Calculated properties

orthorhombic YAg (space group Cmcm)
functional: GGA-PBEsol
min. optical phonon freq. at Γ (imag. as negative): 90.14 1/cm

orthorhombic TiHfWC₃ (space group Imm2)
functional: PET-OMAD-S (machine-learned potential)
min. optical phonon freq. at Γ (imag. as negative): 123.2 1/cm